| formula | symmetry | case | lab value | method | result |
|---|---|---|---|---|---|
| bcc Nb | - | - | - | PW91 | density of states within about 0.2 eV of the Fermi energy 1.536 states/eV per atom; average vF 5.558 10⁵ m/s |
| SnWSeTe₃ | P3m1 | - | - | DFT-LDA | density of states within about 0.2 eV of the Fermi energy 0.348 states/eV per atom |
| SnZn₂O₃ | I4/mmm | - | - | DFT (PBE) | density of states within about 0.2 eV of the Fermi energy 0.122 states/eV per atom |
| B2 RhAl | Pm3̄m | ε_[111] = -1%, uniaxial | - | DFT (r2SCAN) | density of states within about 0.2 eV of the Fermi energy 0.234 states/eV per atom; average vF 5.682 10⁵ m/s; free-carrier plasma energy averaged over all directions 4.985 eV; bare in-plane plasma frequency ωp,ab 4.992 eV; c-axis Drude plasma frequency 4.971 eV; direction-averaged ρλ 17.23 10⁻¹⁶ Ω m² |
| MgAu | P4/nmm | on the lattice of TiAu | - | DFT (r2SCAN) | density of states within about 0.2 eV of the Fermi energy 0.297 states/eV per atom; average vF 10.03 10⁵ m/s; free-carrier plasma energy averaged over all directions 8.047 eV; bare in-plane plasma frequency ωp,ab 8.291 eV; c-axis Drude plasma frequency 7.535 eV; direction-averaged ρλ 9.192 10⁻¹⁶ Ω m² |
| TaWMo₂ | P2/m | - | - | optB88-vdW | density of states within about 0.2 eV of the Fermi energy 0.425 states/eV per atom; average vF 7.371 10⁵ m/s |
| CaGaO | P4/nmm | lattice fixed to that of CaGaN | - | BLYP | density of states within about 0.2 eV of the Fermi energy 0.267 states/eV per atom |
| hexagonal close-packed Zn | - | biaxial ε∥ = +1.5%, (112̄0) plane | unstrained Zn (P63/mmc): plasma energy 10 eV | DFT (r2SCAN) | density of states within about 0.2 eV of the Fermi energy 0.190 states/eV per atom; average vF 15.02 10⁵ m/s; free-carrier plasma energy averaged over all directions 9.062 eV; direction-averaged ρλ 9.659 10⁻¹⁶ Ω m²; strain energy 3.600 meV/atom; mean in-plane stress σ∥ (positive = tensile) 2.719 GPa |